compound & symmetry & theory & result \\
\hline
RbLiO & Pnma, no. 62 & r2SCAN with spin–orbit coupling & valence spin splitting 0.00 meV; valence spin splitting coefficient α 0.00 eV Å; conduction spin splitting 0.00 meV; conduction spin splitting coefficient α 0.00 eV Å \\
K$_3$TaS$_4$ & Pnma, no. 62 & r2SCAN+rVV10 & bulk over shear modulus 2.24; longitudinal sound speed 3.33 km/s; transverse sound speed 1.76 km/s; mean sound speed 1.97 km/s; Debye temperature 192 K; minimum lattice thermal conductivity 0.41 W/(m K) \\
(01$\bar{1}$2) In$_2$Te surface & P$\bar{3}$m1, no. 164 & r2SCAN+rVV10 & work function 3.8 eV \\
Cu$_2$FeInTe$_4$ & I$\bar{4}$, no. 82 & r2SCAN+rVV10 & bulk modulus 55 GPa \\